DFT results

When the point defect Tm_Y in orthorhombic GaYBa₂Te₅ (Cmc2₁, orthorhombic) (in the growth limit that most favours this defect) is calculated with r2SCAN+rVV10 with HSE06 band edges, the formation energy with Fermi level at valence band top (charge +2) is 0.78 eV and the formation energy with Fermi level at valence band top (charge 0) is 0.07 eV.
We ran r²SCAN on orthorhombic AlFe (Imma, orthorhombic) and found that its colour CIELAB (L*) is 74, its colour CIELAB (a*) is 0.00, its colour CIELAB (b*) is 1 and its colour CIELAB (C*) is 1.
We ran r2SCAN+rVV10 on orthorhombic SnZnBa₂Se₅ (Cmc2₁, orthorhombic) and found that its hole mass (along c) is 0.34 m_e, its hole mass (along a) is 1.3 m_e and its hole mass (along b) is 1.5 m_e.
When tetragonal Ga₃Hg₂Cu₃Ge₄Te₁₆ (P4̄, tetragonal) is calculated with strained cells' stresses (r2SCAN), the longitudinal modulus, as AMSET was given it is 56 GPa.
We ran GGA-PBEsol on monoclinic Pb₂Cs₂STe₂ (C2/m, monoclinic) and found that its volume is 43 Å³/atom.
We ran r²SCAN on Ag8Zn2Sn (P2/m) and found that its field gradient Vzz (Zn) is 3.93 ×10²¹ V/m², its field gradient's asymmetry (Zn) is 0.74, its quadrupole coupling size (Zn) is 11.6 MHz, its highest NQR line (Zn) is 3.20 MHz, its field gradient Vzz (Sn) is 9.58 ×10²¹ V/m² and its field gradient's asymmetry (Sn) is 0.44.
When Al on Si's site next to Si on C's site in 4H-SiC (P63mc) is calculated with HSE (remark: Al_Si–Si_C(+5) may not be converged), the binding energy (positive if they attract) (Al_Si(0) + Si_C(+1) + 4 h⁺ → Al_Si–Si_C(+5)) is 1.68 eV.
We ran r2SCAN+rVV10 on the (120) surface of Ga4GeN5 (I-4) and found that its work function is 4.5 eV.
When triclinic C₁₄H₃₀CoN₂O₁₆ (P1̄, triclinic) is calculated with HSE, the sizes of the largest moments within atomic spheres (Co) is 2.66 μB.
We ran GGA-PBEsol on Cu7PtAu (Imm2) (+1.6% biaxial strain in the (100) plane) and found that its density of states within about 0.2 eV of the Fermi level is 0.338 states/eV per atom, its energy relative to the unstrained cell is 4.702 meV/atom and its mean in-plane stress, positive in tension is 3.999 GPa.
When CrC (Cmcm) is calculated with r²SCAN, the density of states within about 0.2 eV of the Fermi level is 0.548 states/eV per atom and the mean Fermi velocity is 3.825 10⁵ m/s.
We ran G0W0 from r2SCAN (with r2SCAN's spin-orbit coupling added) on monoclinic Hg₃Tl₂Te₄ (C2/c, monoclinic) and found that its calculated least direct gap by G0W0 with spin-orbit coupling is 1.28 eV and its calculated excess of the least direct gap over the band gap by G0W0 with spin-orbit coupling is 0.00 eV.
We ran r²SCAN on orthorhombic Mg₃SeS₂ (Immm, orthorhombic) (T = 300 K) and found that its lattice thermal conductivity within one 100 nm grain (a) is 4.2 W/(m K), its lattice thermal conductivity within one 100 nm grain (b) is 3.8 W/(m K) and its lattice thermal conductivity within one 100 nm grain (c) is 3.2 W/(m K).
We ran HSE on H5IO6 (P21/c) and found that its calculated least direct gap is 4.75 eV, its calculated band gap with spin-orbit coupling is 4.69 eV and its calculated least direct gap with spin-orbit coupling is 4.76 eV.
When the (101) surface of Hf2AgZn2 (P4/mbm) (10.2 Å film) is calculated with HSE, the density of states within about 0.2 eV of the Fermi level is 0.586 states/eV per atom.
We ran r2SCAN+rVV10 on fcc Au (111) deposited on cubic Ge (111), lattice match 3 (remark: this method failed a lab check: work of separation) and found that its work of separation is 2.12 J/m².
We ran HSE06 + SOC on mobile holes (h⁺) in tetragonal AuI (P4₂/ncm, tetragonal) and found that its Seebeck coefficient at 900 K (doping 1e+18 per cm³) is 559 μV/K, its Seebeck coefficient at 900 K (doping 1e+19 per cm³) is 363 μV/K, its Seebeck coefficient at 900 K (doping 1e+20 per cm³) is 186 μV/K and its Seebeck coefficient at 900 K (doping 1e+21 per cm³) is 101 μV/K.
When glassy indium-arsenic-selenium (17 at.% In, 35 at.% As and 48 at.% Se) is calculated with r²SCAN (remark: a learned potential made the glass), the static dielectric constant is 15.908.
We ran r2SCAN+U on CsAcCoO4 (P21/m) and found that its largest spin moment within a sphere is 2.93 μB.
We ran r²SCAN on Mg5Ag (R32) and found that its electrons per atom (filled shells, Ag 4d) is 9.9 and its band centre from the Fermi level (filled shells, Ag 4d) is -5.18 eV.
We ran GGA-PBEsol on monoclinic Y₂SrS₄ (P2/m, monoclinic) and found that its formation energy is -2.2 eV/atom.
When the point defect C_O in triclinic Na₄GeO₄ (P1̄, triclinic) (Wyckoff 2i, at 0.35 0.85 0.93 in direct coordinates) is calculated with HSE, the transition level above valence band (+4/+3) is 0.99 eV, the transition level below conduction band (+4/+3) is 3.67 eV, the transition level above valence band (+1/0) is 2.79 eV, the transition level below conduction band (+1/0) is 1.87 eV, the transition level above valence band (0/-1) is 3.99 eV and the transition level below conduction band (0/-1) is 0.66 eV.
When conduction electrons in monoclinic In₂HgCu₂S₅ (Cm, monoclinic) is calculated with HSE06 + SOC, the Seebeck coefficient at 300 K (doping 1e+18 per cm³) is -230 μV/K, the Seebeck coefficient at 300 K (doping 1e+19 per cm³) is -83 μV/K and the Seebeck coefficient at 300 K (doping 1e+20 per cm³) is -24 μV/K.
We ran r2SCAN+rVV10 on orthorhombic Lu₂BaTe₄ (Pnma, orthorhombic) (T = 600 K) and found that its cubic forces at classical thermal displacements percent of harmonic is 27, its four phonon percent of heat carrying phonons scattering is 10 and its tunnelling percent of conductivity is 20.
We ran r²SCAN on tetragonal ZnRh₃La₂Si₄ (P4̄m2, tetragonal) and found that its field gradient Vzz (La) is 6.62 ×10²¹ V/m², its field gradient's asymmetry (La) is 0.66, its quadrupole coupling size (La) is 33.0 MHz, its highest NQR line (La) is 6.74 MHz, its field gradient Vzz (Zn) is -1.47 ×10²¹ V/m² and its field gradient's asymmetry (Zn) is 0.00.
When tetragonal Co₄NbSc₃ (I4/mmm, tetragonal) is calculated with r²SCAN, the reflectance (450 nm) is 53 %, the reflectance (550 nm) is 51 %, the reflectance (633 nm) is 48 % and the reflectance (650 nm) is 48 %.
We ran DFT-LDA on tetragonal SrKSb (P4/nmm, tetragonal) and found that its extinction coefficient at 193 nm is 1.082.
When monoclinic PdMg₈Si₂ (C2/m, monoclinic) is calculated with r²SCAN, the colour CIELAB (L*) is 83, the colour CIELAB (a*) is 1, the colour CIELAB (b*) is -5 and the colour CIELAB (C*) is 5.
We ran r2SCAN+rVV10 shifted to the HSE06 gap on orthorhombic NbTl₃Se₂S₂ (Fmm2, orthorhombic) and found that its refractive index at 589 nm (along a) is 3.07, its refractive index at 589 nm (along b) is 3.13 and its refractive index at 589 nm (along c) is 3.11.
When CoNiGaGe2 (P3m1) is calculated with GGA-PBEsol, the volume is 14 Å³/atom.
When the (100) surface of Fe3Co4Ge (P4/mmm) is calculated with r²SCAN, the surface energy is 2.3 J/m2.
We ran r2SCAN + SOC on mobile holes (h⁺) in ADP (NH₆PO₄) (I4̄2d, tetragonal) (remark: The holes are so heavy that they may hop rather than move in bands, which the calculation assumes) and found that its highest power factor over relaxation time (300 K) is 12 ×10¹⁰ W/(m K² s), its highest power factor over relaxation time (600 K) is 11 ×10¹⁰ W/(m K² s) and its highest power factor over relaxation time (900 K) is 9.9 ×10¹⁰ W/(m K² s).